r²SCAN gives 3R-AgRhO2 (temperature: 300) a four-phonon (4ph) share of scattering among the phonons responsible for heat transport at room temperature from the Peierls–Boltzmann equation in r2SCAN of 16 % and a cutoff MFP giving half of the total lattice thermal conductivity at room temperature by the BTE with the r2SCAN meta-GGA of 90.2 nm.